## BGaTa₄(201) surface (space group P4/nbm)
DFT-r2SCAN results
γ_surf: 2.98 J m-2